{"compound": "Mo2Ru2CP3", "space_group": "P3m1, No. 156", "method": "DFT (r2SCAN)", "unit cell volume (Z = 1) [Å³]": 105.5, "volume per atom [Å³]": 13.19}
{"compound": "LiGdSiO4", "space_group": "Pnma, No. 62", "method": "DFT (r2SCAN)", "unit cell volume [Å³]": 320.3, "number of formula units Z": 4}
{"compound": "ordered Mg0.75Zn0.25O", "space_group": "Cmmm, No. 65", "method": "DFT (LDA)", "unit cell volume [Å³]": 147.2, "number of atoms in the cell": 16, "volume per atom [Å³]": 9.198}
{"compound": "Cd4Be3S6Se", "space_group": "R3m, No. 160", "method": "hybrid DFT (HSE06)", "unit cell volume (hexagonal axes, 42 atoms) [Å³]": 875.8}
{"compound": "L12 Ni3Ge", "method": "DFT (r2SCAN)", "unit cell volume (4 atoms) [Å³]": 44.09}
{"compound": "Al3PAs2", "space_group": "C2", "method": "r2SCAN+rVV10", "unit cell volume (Z = 4) [Å³]": 526.3}
{"compound": "Co2SnBr6", "space_group": "I4mm, No. 107", "method": "r2SCAN+rVV10", "unit cell volume (18 atoms) [Å³]": 533.3, "volume per atom [Å³]": 29.63}
{"compound": "Ti3GeSi2", "space_group": "Pnma, No. 62", "method": "DFT (r2SCAN)", "unit cell volume (24 atoms) [Å³]": 362.9, "volume per atom [Å³]": 15.12}
{"compound": "LaF3", "space_group": "Pnma, No. 62", "method": "DFT (r2SCAN)", "unit cell volume [Å³]": 228.8, "number of atoms in the cell": 16}
{"compound": "TiSeTe", "space_group": "F-43m, No. 216", "method": "DFT (r2SCAN)", "unit cell volume (Z = 16) [Å³]": 1241, "volume per atom [Å³]": 25.86}
{"compound": "SrAg3", "space_group": "P63/mmc, No. 194", "method": "DFT (r2SCAN)", "unit cell volume (Z = 2) [Å³]": 196.0}
{"compound": "CrTi4NbN6", "space_group": "P-3m1, No. 164", "method": "PET-OMat-S (machine-learned potential)", "unit cell volume (Z = 1) [Å³]": 116.4, "volume per atom [Å³]": 9.699}
{"compound": "La2SbSe", "space_group": "R-3m, No. 166", "method": "r2SCAN+D3(BJ)-ATM", "unit cell volume (hexagonal axes) [Å³]": 377.2, "number of formula units Z": 3, "volume per atom [Å³]": 31.43}
{"compound": "Zn2Hg2SSe2Te", "space_group": "Pmm2, No. 25", "method": "PBEsol+U", "unit cell volume [Å³]": 203.4, "number of formula units Z": 1}
{"compound": "Ba2SrPd4Sn3", "space_group": "P-4m2, No. 115", "method": "DFT (r2SCAN)", "unit cell volume [Å³]": 259.5, "number of formula units Z": 1}
{"compound": "LaSn2NbO6", "space_group": "R-3, No. 148", "method": "SevenNet-0 (machine-learned potential)", "unit cell volume (hexagonal axes) [Å³]": 478.4, "number of atoms in the cell": 30, "volume per atom [Å³]": 15.95}